| crystal | space group | case | method | result |
|---|---|---|---|---|
| KAgO2 | C2/c | under biaxial strain of +1.5% in the (001) plane | AM05 | average volume per atom 21 A^3/atom |
| MgSiB | R3m | - | r²SCAN | density of states at the Fermi level 0.17 per eV per atom |